compound, space group, case, method, result
Ga2Co2Ir2TiHf, P-4m2, -, DFT-HSE06, density of states within about 0.2 eV of the Fermi level 0.213 states/eV per atom; spin polarisation near the Fermi level 99.02 %; largest spin moment on one atom 1.566 μB
Li2ZrY, Fm-3m, -, PBEsol+SOC, computed band gap 0.00 eV
Mg3Li2Ge2Se8, P21/m, -, DFT-r2SCAN, net moment 0.00 μB/atom
Pd2PtMg, P4/mmm, ε_biax = -1% in the (001) plane, HSE12s, lowest optical phonon at the zone centre (negative if imaginary) 124.6 cm⁻¹
Hg4Cd2Se3Te3, P3m1, -, DFT-HSE06, energy of formation -0.40 eV/atom
W3TaS5Se3, P1, "Se_S^0 (site 2 of 5), 24-atom supercell, referenced to the pure elements", r²SCAN+D3(BJ)-ATM, defect formation energy 0.60 eV
PbFrF5, Imma, -, DFT-r2SCAN, energy of formation -2.42 eV/atom
(100) InAu2Pd surface, I-4m2, 4.1 Å slab, DFT-HSE06, density of states within about 0.2 eV of the Fermi level 0.415 states/eV per atom
InSr2, Pnma, -, DFT-r2SCAN, shear modulus 11.6 GPa; Young's modulus 29.6 GPa; Poisson ratio 0.28; density 4.08 g/cm³; hydrostatic bulk modulus 21.5 GPa; universal anisotropy index 0.82
(0001) Mn4B2S6O25 surface, P-3, "Mn termination above 3 O, from the bulk band edges", DFT-HSE06, surface ionization energy 6.83 eV
Nb (110) [Im-3m]/BaSiN2 (010) [Cmce] junction, -, -, r²SCAN+rVV10, shortest distance across 3.80 Å; interface dipole 2.79 eV
NiAgTe, P4/nmm, -, DFT-r2SCAN, field gradient Vzz (Ag) -2.47 ×10²¹ V/m²; field gradient's asymmetry (Ag) 0.00; field gradient Vzz (Ni) 2.38 ×10²¹ V/m²; field gradient's asymmetry (Ni) 0.00; quadrupole coupling size (Ni) 9.32 MHz; highest NQR line (Ni) 4.66 MHz
Ca38Mn7Bi15N15, P4/mmm, -, r²SCAN+rVV10, net moment 0.00 μB/atom
Rh4MnCa2P3, P-4m2, -, DFT-r2SCAN, states at the Fermi level per eV per atom of its element (Ca 3d) 0.24; states at the Fermi level per eV per atom of its element (Mn 3d) 0.23; states at the Fermi level per eV per atom of its element (Rh 4d) 0.35; states at the Fermi level per eV per atom of its element (P 3p) 0.34
CaBi2MnO6, R3, -, r²SCAN+U, spontaneous polarisation 87.5 μC/cm²; switching barrier upper bound 106 meV/atom; polar well depth upper bound -33.9 meV/atom; ideal switching field upper bound 47.7 MV/cm; non-polar reference's energy above the crystal -33.9 meV/atom
(102) AsSF surface, P212121, -, r²SCAN+rVV10, surface energy 0.21 J/m2